lithium metasilicate-structured Li₂SiO₃ (100)–Ni (111) interface / r2SCAN+rVV10 with HSE06 band edges / electron barrier: 3.58 eV
BaZnO2 (space group P3121), (0001) surface, ending in half a plane of Ba over O, from the bulk band edges / r2SCAN / surface ionization energy: 4.28 eV
SnEu₂Br₆ (space group R3̄m) / r2SCAN+rVV10 / spin polarisation of current: -24 %
ZnAu₂Zr (space group Pmmn) / r2SCAN / shear modulus: 21.3 GPa / Young's modulus: 60.9 GPa / Poisson ratio: 0.43 / density: 12.9 g/cm³ / hydrostatic bulk modulus: 141 GPa / universal anisotropy index: 4.6
LaRh3Si2 (space group Imma) / r2SCAN / superconducting temperature at other mu star (0.10): 0.00 K / superconducting temperature at other mu star (0.16): 0.00 K
Ca2GeO4 (space group Pnma), O 1s core level / HSE06 / binding energy from the valence band top: 526.53 eV
Sr2Ag4BiSb3 (space group P-4m2) / r2SCAN+rVV10 / mean interband ε2 from 800 to 2500 nm: 12
Zr (101̄0) [P6₃/mmc] on GaN (101̄0) [P6₃mc] / r2SCAN+rVV10 / shortest distance across: 2.03 Å / interface dipole: -0.71 eV
InAg₂Ba₄ (space group R3̄m) / r2SCAN / mean Bader basin volume (Ba): 35.5 Å³ / mean Bader basin volume (Ag): 48.4 Å³ / mean Bader basin volume (In): 44.8 Å³
CoMoB₃ (space group Cmcm) / r2SCAN / states at the Fermi level: 0.33 per eV per atom
AgRbTeCl₆ (space group P312) / r2SCAN+rVV10 / field gradient Vzz (Rb): -1.01 ×10²¹ V/m² / field gradient's asymmetry (Rb): 0.00 / quadrupole coupling size (Rb): 3.26 MHz / highest NQR line (Rb): 1.63 MHz / field gradient Vzz (Ag): 1.45 ×10²¹ V/m² / field gradient's asymmetry (Ag): 0.00
VBa₂O₃H (space group Immm) / PBEsol / shear modulus (Hill average): 52.79 GPa / Young's modulus (Hill average): 135.3 GPa / Poisson's ratio (Hill average): 0.282 / longitudinal speed of sound in a polycrystal: 5.306 km/s / transverse speed of sound in a polycrystal: 2.924 km/s / elastic Debye temperature: 398.8 K
sodium aluminum sulfate (space group C2/m) / r2SCAN shifted to the HSE06 gap / onset of direct absorption at 1 per μm: 9.20 eV / theoretical onset above band gap: 1.40 eV / onset of direct absorption at 10 per μm: 9.78 eV / direct absorption at 589 nm: 0.00 per μm / efficiency of an ideal solar cell 0.5 μm thick by direct absorption: 0.0 %
KCaC₂O₆ (space group C2/c) / r2SCAN / nearest neighbours (C–O): 1.27 Å / nearest neighbours (Ca–O): 2.34 Å / nearest neighbours (K–O): 2.74 Å
Rb2NaFeOF5 (space group I4mm) / HSE06 / theoretical band gap: 3.58 eV
Zn₂CuPd₃ (space group P4/mmm) / r2SCAN / interband ε2 (0.5 eV): 33 / interband ε2 (0.75 eV): 23 / interband ε2 (1 eV): 20 / interband ε2 (1.25 eV): 19 / interband ε2 (1.5 eV): 19 / interband ε2 (2 eV): 14
TaAg₃S₄ (space group P4̄3m), free holes / r2SCAN + SOC / highest power factor over relaxation time (300 K): 16 ×10¹⁰ W/(m K² s) / highest power factor over relaxation time (600 K): 40 ×10¹⁰ W/(m K² s) / highest power factor over relaxation time (900 K): 58 ×10¹⁰ W/(m K² s)
Sr5Ge2N6 (space group C2/c), holes / HSE06 + SOC / Seebeck coefficient at 300 K (doping 1e+18 per cm³): 596 μV/K / Seebeck coefficient at 300 K (doping 1e+19 per cm³): 398 μV/K / Seebeck coefficient at 300 K (doping 1e+20 per cm³): 205 μV/K
Mg₃BaGeN₄ (space group Cm) / r2SCAN / volume: 13.7 Å³/atom
(100) CuAg₂PS₄ surface (space group I4̄), 13.8 Å thin film / PBEsol / surface electron affinity: 4.30 eV
YSmNa₂Te₄ (space group P2/m) / r2SCAN+rVV10 / nearest neighbours (Y–Te): 3.09 Å / nearest neighbours (Sm–Te): 3.13 Å / nearest neighbours (Na–Te): 3.20 Å
K₂Al₂O₇H₆ (space group Aea2) / HSE06 / theoretical least direct gap: 6.40 eV / theoretical band gap with spin-orbit coupling: 6.40 eV
Pd₁₂Ba₂Si₇ (space group P6̄) / r2SCAN / unscreened plasma energy of free electrons: 2.53 eV / least unscreened plasma energy over polarisations: 2.09 eV / lowest plasmon: 15.47 eV / plasmonic quality −ε1/ε2 at 633 nm: 0.38 / sunlight absorbed by an opaque piece: 40 % / daylight through a 10 nm film: 31 %
Sr₂SiTe₂Se₂ (space group P2₁/m) / r2SCAN and r2SCAN+rVV10 / electronic permittivity: 6.07 / ionic permittivity: 13.0 / refractive index: 2.46 / birefringence: 0.103 / reflectance below the gap: 0.179 / electronic polarisability: 31.7 Å³ per formula unit